## cubic BaSrHfGeO6 in F-43m
HSE06 results
magnetic moment per formula unit: 0.00 μB

## PtSc7B24O48 in P1
r2SCAN results
remark: the magnetic order is undecided
magnetic moment per formula unit: 1.00 μB

## rhombohedral CaTiS2 in R-3m
r2SCAN results
magnetic moment per formula unit: 0.00 μB

## tetragonal LaSbTe in I4/mmm
PBE results
magnetic moment per formula unit: 0.00 μB

## tetragonal CsBaSF in P4/nmm
r2SCAN results
magnetic moment per formula unit: 0.00 μB

## tetragonal CoRh2Ni in I-4m2
PBEsol results
magnetic moment per formula unit: 2.15 μB

## monoclinic AgGa2ZrO6 in P2/c
r2SCAN results
magnetic moment per formula unit: 0.00 μB

## cubic Mn2FeCo in F-43m
r2SCAN results
remark: the magnetic order is undecided
magnetic moment per formula unit: 4.3 μB